crystal	symmetry	theory	remark	result
BaPtCdGa<sub>2</sub>	I-4m2	MACE-MPA-0 (machine-learned potential)	-	unit-cell volume (10 atoms) 234.3 Å³
HfZr2Sb3	Cmcm	DFT (r2SCAN)	-	unit-cell volume (Z = 4) 563.5 Å³; volume per atom 23.48 Å³
ordered Hg<sub>0.5</sub>Zn<sub>0.5</sub>Te	P-4m2	DFT (PBE)	-	unit-cell volume (4 atoms) 131.8 Å³
Ho<sub>5</sub>Tl<sub>3</sub>	Pnma	DFT (r2SCAN)	-	unit-cell volume (Z = 4) 907.8 Å³
K<sub>4</sub>PaU<sub>3</sub>Se<sub>8</sub>	R-3m	r2SCAN+rVV10	-	unit-cell volume (hexagonal axes, Z = 3) 1421 Å³
WMoTe4	P-6m2	rev-vdW-DF2	-	unit-cell volume (6 atoms) 153.8 Å³
Y<sub>5</sub>Tl<sub>4</sub>In	P4/mmm	DFT (r2SCAN)	-	unit-cell volume 269.5 Å³; number of formula units Z 1; volume per atom 26.95 Å³
Mg<sub>5</sub>NbIr<sub>6</sub>	Immm	DFT (r2SCAN)	-	unit-cell volume 358.6 Å³; number of atoms in the cell 24; volume per atom 14.94 Å³
α-PbO2-type titanium dioxide	-	DFT (PBEsol)	-	unit-cell volume (Z = 4) 121.7 Å³
AgAu<sub>5</sub>Si	P4/mmm	DFT (r2SCAN)	-	unit-cell volume (Z = 1) 122.9 Å³
Cs2SnP2Se6	P21/c	r2SCANh	-	unit-cell volume 1524 Å³; number of formula units Z 4
Sc<sub>2</sub>Ti<sub>2</sub>BiSb	Cmmm	SG4	-	unit-cell volume (24 atoms) 501.5 Å³
Ga<sub>3</sub>PAs<sub>2</sub>	Cc	GFN1-xTB (tight binding)	-	unit-cell volume (24 atoms) 563.3 Å³
WFe<sub>4</sub>	Fmmm	DFT (PBEsol)	doubtful: it relaxed to a cell whose proportions differ from the given one's by over 8%	unit-cell volume (20 atoms) 238.0 Å³
NaIn<sub>5</sub>Se<sub>4</sub>S<sub>4</sub>	F-43m	r2SCAN+rVV10	-	unit-cell volume (56 atoms) 1411 Å³; volume per atom 25.19 Å³
Ba4SnGe3O12	P1	hybrid DFT (HSE06)	-	unit-cell volume 350.7 Å³; number of atoms in the cell 20; volume per atom 17.53 Å³
HfZr<sub>3</sub>O<sub>8</sub>	P-4m2	PET-OMat-S (machine-learned potential)	-	unit-cell volume 137.7 Å³; number of formula units Z 1; volume per atom 11.48 Å³
TaNiAl	Imma	HSEsol	-	unit-cell volume (12 atoms) 162.4 Å³
La<sub>2</sub>CSe	P6<sub>3</sub>/mmc	mBEEF	-	unit-cell volume (Z = 2) 198.6 Å³
PbAl<sub>2</sub>ZrO<sub>6</sub>	I-42m	MACE-MPA-0 (machine-learned potential)	-	unit-cell volume (Z = 2) 215.6 Å³
Al<sub>3</sub>GaSiO<sub>8</sub>	Cm	DFT (r2SCAN)	-	unit-cell volume 254.6 Å³; number of atoms in the cell 26; volume per atom 9.793 Å³
MgZn4S5	I-4m2	DFT-LDA	-	unit-cell volume 385.8 Å³; number of formula units Z 2
PdAsS	Pbcn	HSE06+D3	-	unit-cell volume (24 atoms) 450.5 Å³; volume per atom 18.77 Å³
LaNiSiN	P4/nmm	DFT (r2SCAN)	-	unit-cell volume 122.0 Å³; number of atoms in the cell 8
Mg<sub>3</sub>Rh<sub>2</sub>PtIn<sub>3</sub>	P-62m	DFT (r2SCAN)	-	unit-cell volume (Z = 1) 159.1 Å³
KLaS2	R-3m	PBEsol+D3	-	unit-cell volume (hexagonal axes) 335.6 Å³; number of formula units Z 3
SrCuGe	P6<sub>3</sub>/mmc	r2SCAN+rVV10	-	unit-cell volume (6 atoms) 138.2 Å³
FeGeOSe	Pca2<sub>1</sub>	r2SCAN+rVV10	-	unit-cell volume (16 atoms) 291.8 Å³
Mg8PbGe3	Pm-3m	PET-OMAD-S (machine-learned potential)	-	unit-cell volume (Z = 1) 271.8 Å³
BP	P-6m2	MS2	-	unit-cell volume 20.41 Å³; number of atoms in the cell 2
TaV<sub>3</sub>Cu<sub>2</sub>	Amm2	DFT (r2SCAN)	-	unit-cell volume 162.7 Å³; number of atoms in the cell 12; volume per atom 13.56 Å³
NaCeIn4S8	R3m	r2SCAN+rVV10	-	unit-cell volume (hexagonal axes, 42 atoms) 1029 Å³